Simulation summary

At the r²SCAN level, Zn3V2O8 [Cmce] shows a linear strain along a (%) per 1% increase in volume of 0.44, an axial strain εb (%) at a volume strain of 1% of 0.32 and a percent c-axis strain at 1% volumetric strain of 0.24.
According to r²SCAN, CuMg3O4 [Cmmm] has a linear strain along a (%) per 1% increase in volume of 0.40, an axial strain εb (%) at a volume strain of 1% of 0.23 and a percent c-axis strain at 1% volumetric strain of 0.38.
According to r²SCAN, CaP6N12H4 [Cmce, no. 64] has a linear strain along a (%) per 1% increase in volume of 0.29, an axial strain εb (%) at a volume strain of 1% of 0.25 and a percent c-axis strain at 1% volumetric strain of 0.46.
According to r²SCAN+rVV10, Te2O3F2 [P-1, no. 2] has a linear strain along a (%) per 1% increase in volume of 0.44, an axial strain εb (%) at a volume strain of 1% of 0.24 and a percent c-axis strain at 1% volumetric strain of 0.28.
According to r²SCAN, Al2O3 [Pna21] has a linear strain along a (%) per 1% increase in volume of 0.28, an axial strain εb (%) at a volume strain of 1% of 0.35 and a percent c-axis strain at 1% volumetric strain of 0.37.
According to r²SCAN, orthorhombic perovskite monostrontium ruthenate has a linear strain along a (%) per 1% increase in volume of 0.38, an axial strain εb (%) at a volume strain of 1% of 0.32 and a percent c-axis strain at 1% volumetric strain of 0.30.
At the r²SCAN+rVV10 level, the silver tantalum vanadium sulfide Ag6TaVS8 [P-4m2, no. 115] shows a linear strain along a (%) per 1% increase in volume of 0.33 and a percent c-axis strain at 1% volumetric strain of 0.34.
At the r²SCAN level, Ti2CN [R-3m, no. 166] shows a linear strain along a (%) per 1% increase in volume of 0.33 and a percent c-axis strain at 1% volumetric strain of 0.33.
According to r²SCAN, Sc3AsO7 [C2221, no. 20] has a linear strain along a (%) per 1% increase in volume of 0.50, an axial strain εb (%) at a volume strain of 1% of 0.30 and a percent c-axis strain at 1% volumetric strain of 0.21.